Calculated properties

When a (100)-oriented ordered Hg₀.₅Zn₀.₅Te surface (Pna2₁, No. 33) (7.7 Å thick) is calculated with DFT (PBEsol), the surface ionization potential is 5.08 eV. When La₃MgCo (Pm-3m, No. 221) is calculated with DFT (r2SCAN), the net magnetic moment μ is 0.00 Bohr magnetons per atom. When AlBN₂ (Pmn2₁, No. 31) is calculated with LAK, the computed bandgap energy is 5.42 eV. When Ti2FeIr2CuGa2 (P-4m2) is calculated with AM05 (remark: doubtful: it includes the strain energy of another functional's geometry), the formation enthalpy is -0.56 eV/atom. When a Cu₂WS₄/MoTe₂ heterobilayer is calculated with r2SCAN+rVV10, the interlayer binding energy per unit area is 14.69 meV/Å^2, the vdW gap width is 3.457 Å and the interface dipole is 0.09 eV. We ran DFT (r2SCAN) on Ba₂Cu₃P₄ (Ibam, No. 72) and found that its unscreened Drude plasma frequency ħω_p is 2.86 eV, its minimum unscreened plasma energy over polarizations is 2.31 eV, its lowest volume plasmon energy E_p is 12.92 eV, its α_s (opaque sample) is 63 %, its daylight transmittance of a 10 nm film is 33 % and its hyperbolic spectral bandwidth Δ(ħω) is 0.00 eV. When Li3CaB6C6 (P-31m) is calculated with r2SCAN with the coupling to phonons, the Sommerfeld constant γ from r2SCAN is 13.19 mJ/(mol K²). We ran r2SCAN+rVV10 on BaAgP(0001) with a Na₂S(111) overlayer and found that its work of separation is 0.92 J/m^2, its shortest nearest-neighbor distance across the interface is 2.94 Å and its interface dipole is -0.09 eV. When Pt₂Ni₄AlGe₅ (I4/mmm, No. 139) is calculated with hybrid DFT (HSE06), the DOS within ~0.4 eV of E_F is 0.297 states/eV per atom. We ran DFT (r2SCAN) on Tb₂Ni₃B₆ (Cmmm, No. 65) and found that its absorption cross section per unit volume of a small sphere in water from 400 to 700 nm is 19 μm²/μm³ and its absorption cross section per unit volume of a small sphere in water from 700 to 1350 nm is 4.7 μm²/μm³. We ran DFT (r2SCAN) on ScTiAl (P63/mmc) and found that its hyperbolic spectral bandwidth Δ(ħω) is 0.00 eV and its interband ε_2 averaged over 800–2500 nm is 33. When Eu₂ZnSi₂O₇ (P-42₁m, No. 113) is calculated with DFT (r2SCAN), the Eu-site V_zz is -11.8 ×10²¹ V/m², the η of the EFG at Eu is 0.03, the Eu quadrupolar coupling constant C_Q (absolute value) is 258 MHz, the highest Eu NQR frequency is 77.5 MHz, the Zn-site V_zz is 3.67 ×10²¹ V/m² and the η of the EFG at Zn is 0.00.